{"compound": "La6MgTe8", "space_group": "Fm-3m", "method": "r2SCAN+rVV10", "states at Fermi level with spin-orbit coupling [per eV per atom]": 0.34}
{"compound": "C16H14CdN2O6", "space_group": "C2/c", "method": "r2SCAN+rVV10", "shear modulus [GPa]": 8.4, "Young's modulus [GPa]": 22.3, "Poisson ratio": 0.32, "density [g/cm³]": 2.00, "hydrostatic bulk modulus [GPa]": 17.2, "universal anisotropy index": 4.0}
{"compound": "LaGeF7", "space_group": "P2_1/c", "method": "HSE06", "calculated band gap [eV]": 8.88}
{"compound": "Ca3CdO4", "space_group": "P4/nmm", "method": "r2SCAN+rVV10", "shear modulus [GPa]": 76, "Young's modulus [GPa]": 191}
{"compound": "SrCaBi", "space_group": "P4/nmm", "method": "r2SCAN+rVV10", "states at the Fermi level per eV per atom of its element (Sr 4d)": 0.16, "states at the Fermi level per eV per atom of its element (Ca 3d)": 0.078, "states at the Fermi level per eV per atom of its element (Bi 6s)": 0.009, "states at the Fermi level per eV per atom of its element (Bi 6p)": 0.052}
{"compound": "orthorhombic-II HfO2", "system": "-1.2% biaxial strain in the (001) plane", "method": "r²SCAN", "energy relative to the unstrained cell [meV/atom]": 4.187, "mean in-plane stress, positive in tension [GPa]": -5.760}
{"compound": "EuAlSn", "space_group": "P6_3/mmc", "method": "r²SCAN", "mean Bader charge (Eu) [e]": 1.22, "mean Bader charge (Al) [e]": 0.57, "mean Bader charge (Sn) [e]": -1.79}
{"compound": "TiGaAl2", "space_group": "I4/mmm", "method": "linear response in r2SCAN", "electron-phonon coupling λ in r2SCAN, with any correction for spin-orbit coupling": 0.19}
{"compound": "Rb6Au2OF", "space_group": "R-3m", "method": "r2SCAN+rVV10", "electrons per atom (filled shells, F 2p)": 5.7, "band centre from the Fermi level (filled shells, F 2p) [eV]": -5.71}
{"compound": "MoN", "space_group": "P6_3/mmc", "system": "(10-10)-oriented surface", "method": "r²SCAN", "surface energy [J/m²]": 2.22}
{"compound": "LiH2Cl", "space_group": "Amm2", "method": "r2SCAN+rVV10", "mean Bader basin volume (Li) [Å³]": 3.7, "mean Bader basin volume (H) [Å³]": 9.3, "mean Bader basin volume (Cl) [Å³]": 39.7}
{"compound": "GaAs1−xSbx (x = 0.625)/Al0.375Ga0.625As0.4375Sb0.5625 grown on GaSb(001)", "method": "HSE06+SOC", "electron barrier from the first layer into the second [eV]": 0.334, "hole barrier from the first layer into the second [eV]": 0.210, "calculated first layer's gap [eV]": 0.254, "calculated second layer's gap [eV]": 0.797}
{"compound": "In4Sn5", "space_group": "C2/m", "system": "(010) surface, 4.8 Å film", "method": "r²SCAN", "work function [eV]": 4.42}
{"compound": "LaPr3PdCu3", "space_group": "Pmm2", "method": "r2SCAN, with independent particles", "film's extinction coefficient k at 365 nm": 2.32, "film's refractive index n at 365 nm": 2.25}
{"compound": "PtAu3Al8", "space_group": "Pm-3m", "method": "HSE06", "calculated band gap [eV]": 0.00}
{"compound": "pyrochlore Er2Hf2O7", "method": "r²SCAN", "density [g/cm³]": 9.53, "energy above competing phases [meV/atom]": 61}
{"compound": "Cs2LiInSb2", "space_group": "Ibam", "method": "HSE06", "calculated band gap [eV]": 1.03}
{"compound": "Sc2NiZn", "space_group": "P4/mmm", "method": "r²SCAN", "formation energy [eV per atom]": -0.44}
{"compound": "Tl2SrTe2", "space_group": "P-3m1", "method": "HSE06 with spin-orbit coupling where it matters, averaged at 300 K, over all directions", "mean hole mass in HSE06 [mₑ]": 0.35}
{"compound": "C4H8CaO10P2", "space_group": "P2/c", "method": "r2SCAN+rVV10", "effective density of valence states at 300 K [per cm³]": 2.7e+21, "distance to the next valence band [eV]": 0.00}
{"compound": "Rb2VO(P2O7)", "space_group": "P2_12_12_1", "system": "(110)-oriented surface, O termination above RbO", "method": "r2SCAN+U", "surface energy [J/m²]": 0.45}
{"compound": "Cs3Bi3SnS8", "space_group": "R-3m", "method": "r2SCAN+rVV10 shifted to the HSE06 gap", "calculated onset above band gap [eV]": 0.72, "onset of direct absorption at 10 per μm [eV]": 3.26, "direct absorption at 589 nm [per μm]": 0.00, "efficiency of an ideal solar cell 0.5 μm thick by direct absorption [%]": 8.2}
{"compound": "AlHf2O3", "space_group": "P-1", "method": "r²SCAN", "volume [Å³ per atom]": 13.1}
{"compound": "Mg10Zn3Ga3", "space_group": "P-62m", "method": "r²SCAN", "interband ε2 (0.5 eV)": 179, "interband ε2 (0.75 eV)": 119, "interband ε2 (1 eV)": 67, "interband ε2 (1.25 eV)": 50, "interband ε2 (1.5 eV)": 42, "interband ε2 (2 eV)": 23}